Calculated properties

Compound & Symmetry & Theory & Result & lab value \\
\hline
BiSrO$_3$ & R3, No. 146 & r2SCAN meta-GGA & distance to the convex hull 39 meV/atom; crystal binding energy relative to isolated atoms 4.48 eV/atom; density 6.97 g cm⁻³; DFT+SOC formation energy -1.861 eV/atom & - \\
RhCuAg$_2$Cl$_6$ & P1, No. 1 & r2SCAN+rVV10 & distance to the convex hull 10 meV/atom; crystal binding energy relative to isolated atoms 3.18 eV/atom; density 4.73 g cm⁻³ & - \\
La$_2$O$_2$S (lanthanum oxysulfide) & P6$_3$/mmc, No. 194 & r2SCAN meta-GGA & distance to the convex hull 29 meV/atom; crystal binding energy relative to isolated atoms 6.73 eV/atom; density 5.68 g cm⁻³ & La2O2S (P-3m1): density 5730 kg/m³ \\
alpha-bismuth monoiodide & C2/m, No. 12 & r2SCAN+rVV10 & distance to the convex hull 13 meV/atom; crystal binding energy relative to isolated atoms 2.33 eV/atom; density 6.93 g cm⁻³; DFT+SOC formation energy -0.292 eV/atom & - \\
AlZnON & Pca2$_1$, No. 29 & r2SCAN meta-GGA & distance to the convex hull 65 meV/atom; crystal binding energy relative to isolated atoms 4.80 eV/atom; density 4.23 g cm⁻³ & - \\
Ga$_2$MgTe$_4$ & I$\bar{4}$, No. 82 & r2SCAN+rVV10 & distance to the convex hull 0.0 meV/atom; crystal binding energy relative to isolated atoms 3.13 eV/atom; density 5.01 g cm⁻³; DFT+SOC formation energy -0.565 eV/atom & - \\
BaTeF6 & C2/m & r2SCAN meta-GGA & distance to the convex hull 149 meV/atom; crystal binding energy relative to isolated atoms 4.07 eV/atom; density 3.10 g cm⁻³; DFT+SOC formation energy -2.863 eV/atom & - \\
Fe7O2F14 & P-1 & r2SCAN+U & distance to the convex hull 76 meV/atom; density 3.93 g cm⁻³ & - \\
MgGdCsS$_3$ & Cmcm, No. 63 & r2SCAN+rVV10 & distance to the convex hull 42 meV/atom; crystal binding energy relative to isolated atoms 4.64 eV/atom; density 4.00 g cm⁻³ & - \\
Au$_2$BaBr$_8$ & I422, No. 97 & r2SCAN+rVV10 & distance to the convex hull 25 meV/atom; crystal binding energy relative to isolated atoms 2.77 eV/atom; density 5.37 g cm⁻³; DFT+SOC formation energy -0.798 eV/atom & - \\
Fe2Cl3F & C2/m & r2SCAN+U+rVV10 & distance to the convex hull 46 meV/atom; density 3.07 g cm⁻³ & - \\
C$_{10}$H$_9$BrN$_4$S & P$\bar{1}$, No. 2 & r2SCAN+rVV10 & distance to the convex hull 307 meV/atom; crystal binding energy relative to isolated atoms 4.82 eV/atom; density 1.81 g cm⁻³ & - \\
Cr$_2$PbKF$_9$ & Pnma, No. 62 & r2SCAN+U & distance to the convex hull 0.0 meV/atom; density 4.68 g cm⁻³; DFT+SOC formation energy -2.963 eV/atom & - \\
WMn$_2$MgO$_6$ & P2$_1$/c, No. 14 & r2SCAN+U & distance to the convex hull 22 meV/atom; density 6.41 g cm⁻³ & - \\
RuBiBaO$_6$ & P312, No. 149 & r2SCAN meta-GGA & distance to the convex hull 12 meV/atom; crystal binding energy relative to isolated atoms 4.64 eV/atom; density 6.16 g cm⁻³; DFT+SOC formation energy -1.519 eV/atom & - \\
SrScO$_4$B & Pnma, No. 62 & r2SCAN meta-GGA & distance to the convex hull 31 meV/atom; crystal binding energy relative to isolated atoms 6.65 eV/atom; density 3.93 g cm⁻³ & - \\